DFT results

CrRu2MgZn (Pmmn) by PBEsol → cell volume (Z = 4) 276.5 Å³, volume per atom 13.83 Å³
HfTe (P4/nmm, tetragonal) by LDA → cell volume 91.42 Å³, number of formula units Z 2
FeCo₄Pd (Cm, monoclinic) by EAM (force field) → cell volume (Z = 2) 142.5 Å³
Y₃SiN (P4/mbm, tetragonal) by PBEsol → cell volume 200.8 Å³, number of formula units Z 2
MgSn₃O₄ (I4mm, tetragonal) by MACE-MPA-0+D3(BJ) (machine-learned potential) → cell volume 280.9 Å³, number of formula units Z 2
NbPt₃ (Pmmn, orthorhombic) by r2SCAN → cell volume 125.6 Å³, number of formula units Z 2
Rb2AgBrF8 (Immm) by r2SCAN → cell volume 399.4 Å³, number of atoms in the cell 24
Ti₂Au₂C (R3̄m, rhombohedral) by PET-OMAD-S (machine-learned potential) → cell volume (hexagonal axes, 15 atoms) 213.8 Å³
Zn5GaSn (P4/mmm) by r2SCAN+SOC → cell volume (Z = 1) 124.1 Å³
ThNF (R-3m) by r2SCAN → cell volume (hexagonal axes) 283.0 Å³, number of formula units Z 6, volume per atom 15.72 Å³
Mg₄PtAg (C2/m, monoclinic) by r2SCAN → cell volume 219.2 Å³, number of formula units Z 2
BaMgGa₃ (I4̄m2, tetragonal) by mBEEF → cell volume 238.2 Å³, number of atoms in the cell 10, volume per atom 23.82 Å³
PSeCl (P3m1, trigonal) by rVV10 → cell volume (Z = 1) 67.99 Å³
SbTaSe₄ (Cmmm, orthorhombic) by MACE-MPA-0 (machine-learned potential) → cell volume 328.6 Å³, number of formula units Z 2, volume per atom 27.38 Å³
BaSr₄N₂Se₂ (C2/m, monoclinic) by MACE-MPA-0 (machine-learned potential) → cell volume (Z = 2) 507.3 Å³
MgYInCu (F4̄3m, cubic) by TM → cell volume 327.7 Å³, number of formula units Z 4
Cd₂MgZn₃O₆ (P1, triclinic) by r2SCAN → cell volume 157.3 Å³, number of atoms in the cell 12
Al2HfSe5 (P3m1) by r2SCAN+rVV10 → cell volume (8 atoms) 191.3 Å³, volume per atom 23.91 Å³
In2AlN2As (P3m1) by r2SCAN → cell volume 106.6 Å³, number of formula units Z 1
GaBrI₂ (C2/m, monoclinic) by HSE06+D3 → cell volume (Z = 4) 706.5 Å³
FeCoRh₂ (Fm3̄m, cubic) by r2SCAN → cell volume 211.0 Å³, number of formula units Z 4
ordered InAl₀.₅Ga₀.₅O₃ (Cm, monoclinic) by PET-OMat-S (machine-learned potential) → cell volume (20 atoms) 244.6 Å³
RuPdAl₂ (Fm3̄m, cubic) by r2SCAN → cell volume 216.6 Å³, number of atoms in the cell 16, volume per atom 13.54 Å³
TaV₂Ru (F4̄3m, cubic) by rMS-RPBEl → cell volume 230.7 Å³, number of atoms in the cell 16